Computed values

Within r2SCAN, iron diboride (FeB2) (Pmmn) is found to have a colour CIELAB (L*) of 70, a colour CIELAB (a*) of 4, a colour CIELAB (b*) of -3 and a colour CIELAB (C*) of 5.
Within r2SCAN+rVV10, Zr2As5 (Cmcm) is found to have a colour CIELAB (L*) of 78, a colour CIELAB (a*) of 0.00, a colour CIELAB (b*) of 2 and a colour CIELAB (C*) of 2.
Cu (P6/mmm) was studied in r2SCAN, where its colour CIELAB (L*) equals 87, its colour CIELAB (a*) equals -2, its colour CIELAB (b*) equals 4 and its colour CIELAB (C*) equals 4.
ordered W0.5Mo0.5B (I41md) was studied in r2SCAN, where its colour CIELAB (L*) equals 84, its colour CIELAB (a*) equals -4, its colour CIELAB (b*) equals 7 and its colour CIELAB (C*) equals 8.
Within r2SCAN, ScMn2SiC (Cmcm) is found to have a colour CIELAB (L*) of 75, a colour CIELAB (a*) of -1, a colour CIELAB (b*) of 4 and a colour CIELAB (C*) of 5.
Sr3Zn2Bi4 (C2/m) was studied in r2SCAN+rVV10, where its colour CIELAB (L*) equals 72, its colour CIELAB (a*) equals 0.00, its colour CIELAB (b*) equals -5 and its colour CIELAB (C*) equals 5.
Within r2SCAN, Li2PdPtH6 (R-3) is found to have a colour CIELAB (L*) of 77, a colour CIELAB (a*) of -8, a colour CIELAB (b*) of -15 and a colour CIELAB (C*) of 16.
CaPt2Al (Pmmn) was studied in r2SCAN, where its colour CIELAB (L*) equals 80, its colour CIELAB (a*) equals 2, its colour CIELAB (b*) equals 7 and its colour CIELAB (C*) equals 7.